Simulation summary

| Crystal | Space group | Theory | Cell volume [Å³] | Number of formula units Z |
|---|---|---|---|---|
| TiNbAlC | P-3m1 | PET-OMat-S (machine-learned potential) | 115.4 | 2 |